First-principles data

BiPdSe (space group P213) | PBEsol + spin-orbit coupling | ρ(300 K): 51 μΩ-cm
NbRuC (space group P3m1) | GGA-PBEsol (remark: doubtful) | ρ(300 K): 60 μΩ-cm
CoMoB (space group Pnma) | r²SCAN | ρ(300 K): 40 μΩ-cm